Computed values

Task: estimate the r2SCAN result for HfRhPdCu (F-43m).
Answer: computed bandgap energy 0.0 eV

Task: estimate the r2SCAN result for the (100) surface of Ba4Zr3TiO12 (P4/mmm) (ending in Ba4O4 over Zr3TiO8, from the bulk band edges).
Answer: conduction band minimum below the vacuum level 1.4 eV

Task: estimate the HSE06 result for a random alloy of Ba0.5Ca0.5WO4 (C2/c).
Answer: computed bandgap energy 6.0 eV

Q: What does r2SCAN give for RbKRuF₆ (P312)?
A: The magnitude of C_Q(K) is 3.64 MHz, the highest zero-field quadrupole resonance frequency of the K nuclei is 1.82 MHz, the V_zz at the Ru nucleus is 25.4 ×10²¹ V/m², the EFG asymmetry parameter η at the Ru site is 0.07, the magnitude of C_Q(Ru) is 282 MHz and the highest zero-field quadrupole resonance frequency of the Ru nuclei is 84.6 MHz.

Q: What does r2SCAN give for HfVAu4 (P4/mmm)?
A: The occupation n_5d per Hf atom is 3.2, the occupied Hf 5d band centre relative to E_F is -3.61 eV, the occupation n_3d per V atom is 3.8, the occupied V 3d band centre relative to E_F is -1.66 eV, the occupation n_5d per Au atom is 9.6 and the occupied Au 5d band centre relative to E_F is -5.40 eV.

Q: What does r2SCAN give for TiFeGa (I4mm) (remark: doubtful)?
A: The C12 is 92.77 GPa, the C13 is 96.18 GPa, the C33 is 212.6 GPa, the C44 is 81.15 GPa, the highest spin magnetic moment among all atomic sites is 2.103 μ_B and the ν_VRH is 0.267.

Q: What does r2SCAN give for SrCoPdAl₅ (Imm2)?
A: The magnitude of C_Q(Co) is 11.4 MHz, the highest zero-field quadrupole resonance frequency of the Co nuclei is 2.29 MHz, the V_zz at the Pd nucleus is 0.72 ×10²¹ V/m², the EFG asymmetry parameter η at the Pd site is 0.43, the magnitude of C_Q(Pd) is 11.5 MHz and the highest zero-field quadrupole resonance frequency of the Pd nuclei is 3.34 MHz.

Q: What does HSE06 give for a F atom occupying an O lattice site in α-V₂O₅ (site 4e at 0.25 0.1 0.49)?
A: The trap level E_t − E_v (+1/0) is 2.13 eV and the donor ionization energy (+1/0) is 1.24 eV.

Q: What does r2SCAN give for Y2Ge2O7 (P43212) (temperature: 300)?
A: The proportion of heat-carrying phonon scattering due to four-phonon interactions in an r2SCAN BTE calculation at 300 K is 8.0 % and the MFP below which phonons contribute 50% of κ_lat at 300 K (r²SCAN, BTE) is 39.3 nm.

Q: What does HSE06 give for a P vacancy in CuAlP₂Se₆ (R3)?
A: The trap level E_t − E_v (+2/+1) is 0.06 eV, the trap depth E_c − E_t (+2/+1) is 2.20 eV, the trap level E_t − E_v (+1/−1) is 1.50 eV, the trap depth E_c − E_t (+1/−1) is 0.76 eV, the trap level E_t − E_v (−1/−2) is 1.68 eV and the trap depth E_c − E_t (−1/−2) is 0.59 eV.

Q: What does r²SCAN and r²SCAN+rVV10 give for KBaPSe₄ (Pnma)?
A: The largest ω_LO among the polar modes is 460 cm-1.

Q: What does r²SCAN+rVV10 give for LaTaO₄(100) [P2₁/c] with a K₂O(110) [Fm-3m] overlayer?
A: The work per unit area to separate the interface into two free surfaces is 1.34 J m⁻², the shortest distance across the interface is 2.12 Å and the interfacial dipole energy is -1.27 eV.